Compound & Space group & Theory & Result \\
\hline
InNbO4 & P2/c & vdW-DF-cx & conventional cell volume 145.2 Å³; number of formula units Z 2 \\
hexagonal La$_2$MnAl$_3$ & P6$_3$/mmc & r2SCAN & volume of the unit cell 268.6 Å³; number of formula units Z 2; volume per atom 22.38 Å³ \\
orthorhombic Y$_2$TiN$_2$ & Pnma & r2SCAN & unit cell volume 314.6 Å³; number of formula units Z 4; volume per atom 15.73 Å³ \\
rhombohedral SnZn$_3$Se$_3$Te & R3m & LDA & volume of the unit cell (hexagonal axes, 24 atoms) 626.6 Å³; volume per atom 26.11 Å³ \\
Pt7Cu5 & C2/m & PET-OMat-S (machine-learned potential) & unit cell volume 341.3 Å³; number of formula units Z 2 \\
B1 NaF & - & r2SCAN & cell volume (8 atoms) 96.20 Å³; volume per atom 12.02 Å³ \\
Y2Ni4AlGe3 & P-4m2 & r2SCAN+rVV10 & volume of the conventional unit cell 156.0 Å³; number of formula units Z 1 \\
trigonal Li$_2$Pb$_2$Mg$_2$O$_5$ & P-3m1 & PET-MAD-S 1.6 (machine-learned potential) & cell volume V (11 atoms) 130.8 Å³ \\